DFT results

* (HCl)(Cl2) in P-1: r2SCAN+rVV10 shifted to the HSE06 gap calculated onset above band gap 0.24 eV, onset of direct absorption at 10 per μm 5.15 eV, direct absorption at 589 nm 0.00 per μm, efficiency of an ideal solar cell 0.5 μm thick by direct absorption 0.0 %
* Ca3EuN2I2 in Pm: r2SCAN shifted to the HSE06 gap calculated onset above band gap 0.04 eV, onset of direct absorption at 10 per μm 2.12 eV, direct absorption at 589 nm 9.8 per μm, efficiency of an ideal solar cell 0.5 μm thick by direct absorption 27.7 %
* KCsAs2P in Fmmm: r2SCAN+rVV10 shifted to the HSE06 gap calculated onset above band gap 0.17 eV, onset of direct absorption at 10 per μm 1.57 eV, direct absorption at 589 nm 32 per μm, efficiency of an ideal solar cell 0.5 μm thick by direct absorption 25.8 %
* Mo2WCl12 in P-31m: r2SCAN+U+rVV10 shifted to the HSE06 gap calculated onset above band gap 0.13 eV, onset of direct absorption at 10 per μm 2.29 eV, direct absorption at 589 nm 5.5 per μm, efficiency of an ideal solar cell 0.5 μm thick by direct absorption 26.5 %
* Sb2PoSe2 in R3m: r2SCAN+rVV10 shifted to the HSE06 gap calculated onset above band gap 0.00 eV, onset of direct absorption at 10 per μm 1.02 eV, direct absorption at 589 nm 85 per μm, efficiency of an ideal solar cell 0.5 μm thick by direct absorption 21.5 %
* CaAgBiS3 in P21/m: r2SCAN shifted to the HSE06 gap+SOC calculated onset above band gap 0.49 eV, onset of direct absorption at 10 per μm 2.27 eV, direct absorption at 589 nm 4.1 per μm, efficiency of an ideal solar cell 0.5 μm thick by direct absorption 20.6 %
* PuCdMg2O6 in R3: r2SCAN shifted to the HSE06 gap calculated onset above band gap 0.02 eV, onset of direct absorption at 10 per μm 3.88 eV, direct absorption at 589 nm 0.00 per μm, efficiency of an ideal solar cell 0.5 μm thick by direct absorption 7.7 %
* Cu6Hg3Sb4S12 in R3: r2SCAN shifted to the HSE06 gap calculated onset above band gap 0.03 eV, onset of direct absorption at 10 per μm 1.79 eV, direct absorption at 589 nm 20 per μm, efficiency of an ideal solar cell 0.5 μm thick by direct absorption 31.8 %
* PbMgRbCs in Ama2: r2SCAN shifted to the HSE06 gap calculated onset above band gap 0.48 eV, onset of direct absorption at 10 per μm 1.33 eV, direct absorption at 589 nm 68 per μm, efficiency of an ideal solar cell 0.5 μm thick by direct absorption 1.5 %
* NbS2 in Cmcm: r2SCAN+rVV10 shifted to the HSE06 gap calculated onset above band gap 0.16 eV, onset of direct absorption at 10 per μm 0.73 eV, direct absorption at 589 nm 14 per μm, efficiency of an ideal solar cell 0.5 μm thick by direct absorption 13.0 %
* HgTeI in C2/m: r2SCAN+rVV10 shifted to the HSE06 gap calculated onset above band gap 0.34 eV, onset of direct absorption at 10 per μm 2.28 eV, direct absorption at 589 nm 7.6 per μm, efficiency of an ideal solar cell 0.5 μm thick by direct absorption 22.1 %
* Ga2BeTe4 in I-4: r2SCAN+rVV10 shifted to the HSE06 gap calculated onset above band gap 0.78 eV, onset of direct absorption at 10 per μm 2.68 eV, direct absorption at 589 nm 0.46 per μm, efficiency of an ideal solar cell 0.5 μm thick by direct absorption 12.3 %
* YScNi2Sb2 in Pm: r2SCAN shifted to the HSE06 gap calculated onset above band gap 0.90 eV, onset of direct absorption at 10 per μm 1.36 eV, direct absorption at 589 nm 46 per μm, efficiency of an ideal solar cell 0.5 μm thick by direct absorption 4.7 %
* CsOsHCl6 in P-1: r2SCAN+rVV10 shifted to the HSE06 gap calculated onset above band gap 0.08 eV, onset of direct absorption at 10 per μm 2.42 eV, direct absorption at 589 nm 0.0055 per μm, efficiency of an ideal solar cell 0.5 μm thick by direct absorption 18.8 %
* B2S3 in R-3c: r2SCAN+rVV10 shifted to the HSE06 gap calculated onset above band gap 0.09 eV, onset of direct absorption at 10 per μm 2.71 eV, direct absorption at 589 nm 0.00 per μm, efficiency of an ideal solar cell 0.5 μm thick by direct absorption 16.3 %
* Bi2O2S in P-3m1: r2SCAN shifted to the HSE06 gap+SOC calculated onset above band gap 0.25 eV, onset of direct absorption at 10 per μm 2.59 eV, direct absorption at 589 nm 0.84 per μm, efficiency of an ideal solar cell 0.5 μm thick by direct absorption 17.1 %
* TiS2 in R-3m: r2SCAN+rVV10 shifted to the HSE06 gap calculated onset above band gap 0.56 eV, onset of direct absorption at 10 per μm 1.24 eV, direct absorption at 589 nm 28 per μm, efficiency of an ideal solar cell 0.5 μm thick by direct absorption 11.9 %
* FeGeMoO6 in P4_2nm: r2SCAN+U shifted to the HSE06 gap calculated onset above band gap 0.19 eV, onset of direct absorption at 10 per μm 2.81 eV, direct absorption at 589 nm 0.00 per μm, efficiency of an ideal solar cell 0.5 μm thick by direct absorption 13.5 %
* ThB12H12 in Cc: r2SCAN shifted to the HSE06 gap calculated onset above band gap 0.13 eV, onset of direct absorption at 10 per μm 1.08 eV, direct absorption at 589 nm 11 per μm, efficiency of an ideal solar cell 0.5 μm thick by direct absorption 26.6 %
* ZrMn2O6 in C2/m: r2SCAN+U shifted to the HSE06 gap calculated onset above band gap 0.12 eV, onset of direct absorption at 10 per μm 2.69 eV, direct absorption at 589 nm 0.00 per μm, efficiency of an ideal solar cell 0.5 μm thick by direct absorption 10.3 %
* In2PbO5 in Cmcm: r2SCAN shifted to the HSE06 gap calculated onset above band gap 0.75 eV, onset of direct absorption at 10 per μm 2.99 eV, direct absorption at 589 nm 0.25 per μm, efficiency of an ideal solar cell 0.5 μm thick by direct absorption 12.4 %
* PbSr2 in Pnma: r2SCAN shifted to the HSE06 gap calculated onset above band gap 0.36 eV, onset of direct absorption at 10 per μm 1.20 eV, direct absorption at 589 nm 72 per μm, efficiency of an ideal solar cell 0.5 μm thick by direct absorption 2.9 %
* BaPb2Se3 in Immm: r2SCAN+rVV10 shifted to the HSE06 gap calculated onset above band gap 0.13 eV, onset of direct absorption at 10 per μm 2.18 eV, direct absorption at 589 nm 2.2 per μm, efficiency of an ideal solar cell 0.5 μm thick by direct absorption 19.7 %
* Sr3As4S9 in Pna21: r2SCAN shifted to the HSE06 gap calculated onset above band gap 0.37 eV, onset of direct absorption at 10 per μm 2.59 eV, direct absorption at 589 nm 0.00 per μm, efficiency of an ideal solar cell 0.5 μm thick by direct absorption 10.7 %